Calculated properties

compound  symmetry  theory  distance to the next valence band of its spin [eV]
Na4Rh3S8V  R-3m  r²SCAN  0.00
FMnPSr  P4/nmm  r²SCAN  0.00
BaCuCm2O5  P4/mbm  r²SCAN  0.00
Ca3Cu2I2O4  I4/mmm  r2SCAN+rVV10  0.00